## Sr2Au12Zn5 (space group R-3m)
r2SCAN results
ε2^inter(0.5 eV): 113
ε2^inter(0.75 eV): 75
ε2^inter(1 eV): 43
ε2^inter(1.25 eV): 32
ε2^inter(1.5 eV): 20
ε2^inter(2 eV): 9.1

## ScTi2ZnC (space group P4/mmm)
r2SCAN results
ε2^inter(0.5 eV): 3.4
ε2^inter(0.75 eV): 15
ε2^inter(1 eV): 20
ε2^inter(1.25 eV): 21
ε2^inter(1.5 eV): 26
ε2^inter(2 eV): 17

## ScLa3Sr3Se8 (space group #166)
r²SCAN+rVV10 results
ε2^inter(3 eV): 0.59
ε2^inter(5 eV): 6.5

## La2Rh3Ga5 (space group Ibam)
r2SCAN results
ε2^inter(3 eV): 13
ε2^inter(5 eV): 8.8

## Al3Rh2Ni (space group #123)
r2SCAN results
ε2^inter(3 eV): 10
ε2^inter(5 eV): 5.9

## MgAg2TeS4 (space group #74)
r2SCAN results
ε2^inter(3 eV): 13
ε2^inter(5 eV): 5.3

## Sc4BCl6 (space group Pbam)
r2SCAN results
ε2^inter(0.5 eV): 1.9
ε2^inter(0.75 eV): 0.25
ε2^inter(1 eV): 0.64
ε2^inter(1.25 eV): 0.43
ε2^inter(1.5 eV): 2.0
ε2^inter(2 eV): 7.1

## thiospinel Ni2CoS4 (space group Fd-3m)
r2SCAN results
ε2^inter(0.5 eV): 34
ε2^inter(0.75 eV): 23
ε2^inter(1 eV): 27
ε2^inter(1.25 eV): 17
ε2^inter(1.5 eV): 14
ε2^inter(2 eV): 16

## La2ZnIn (space group P4/mmm)
r2SCAN results
ε2^inter(3 eV): 11
ε2^inter(5 eV): 6.1

## ScGa5Al (space group P4/mmm)
r2SCAN results
ε2^inter(3 eV): 16
ε2^inter(5 eV): 7.1

## Ir2CsAs2 (space group #139)
r2SCAN results
ε2^inter(3 eV): 11
ε2^inter(5 eV): 4.7

## GaCuRuMg (space group #216)
r2SCAN results
ε2^inter(0.5 eV): 37
ε2^inter(0.75 eV): 28
ε2^inter(1 eV): 26
ε2^inter(1.25 eV): 18
ε2^inter(1.5 eV): 15
ε2^inter(2 eV): 11